formula, symmetry, theory, remark, result
dicobalt boride, "I4/mcm, no. 140", "PET-OMat (a learned potential that was trained on PBE), at its own relaxed structure and not DFT's", -, volume of the conventional unit cell 103.9 Å³; number of atoms in the cell 12
Hf2GeN4, "P21/m, no. 11", r²SCAN, -, volume of the conventional unit cell 348.6 Å³; number of atoms in the cell 28
NiPd2O4, Cmmm, HSE06, doubtful: it relaxed to a cell whose proportions differ from the given one's by over 8%, volume of the conventional unit cell 160.2 Å³; number of atoms in the cell 14; volume per atom 11.45 Å³
Cs3RbZn2F9, "P-3m1, no. 164", r²SCAN, -, volume of the conventional unit cell (15 atoms) 264.1 Å³
4H-SnS2, P63mc, r2SCAN+rVV10, -, volume of the conventional unit cell 138.6 Å³; number of formula units Z 2
lithium metatantalate, "Pm-3m, no. 221", B3LYP, -, volume of the conventional unit cell (Z = 1) 61.57 Å³
BaUO2(PO4)F, "P21/c, no. 14", r²SCAN, -, volume of the conventional unit cell 605.6 Å³; number of formula units Z 4
ScRe2SiC, "Cmcm, no. 63", PBE, -, volume of the conventional unit cell 302.9 Å³; number of atoms in the cell 20
PbBeGeO4, I-4, HSE06, -, volume of the conventional unit cell 190.4 Å³; number of formula units Z 2
Cs3SrNp2O9, "P-3m1, no. 164", r²SCAN, -, volume of the conventional unit cell (Z = 1) 265.8 Å³
Fe2RhAu2, I4/mmm, r²SCAN, -, volume of the conventional unit cell 149.3 Å³; number of atoms in the cell 10; volume per atom 14.93 Å³
AlVO4, P-1, r²SCAN, -, volume of the conventional unit cell (Z = 6) 424.4 Å³
wolfram, -, PBEsol, -, volume of the conventional unit cell (2 atoms) 31.40 Å³
LiScS2, "R-3m, no. 166", PBEsol, -, "volume of the conventional unit cell (hexagonal axes, Z = 3) 207.3 Å³; volume per atom 17.27 Å³"
Sn4AsI5, "C2/m, no. 12", rev-vdW-DF2, -, volume of the conventional unit cell 773.0 Å³; number of formula units Z 2
MgRh2In, "Fm-3m, no. 225", HISS, -, volume of the conventional unit cell (Z = 4) 245.1 Å³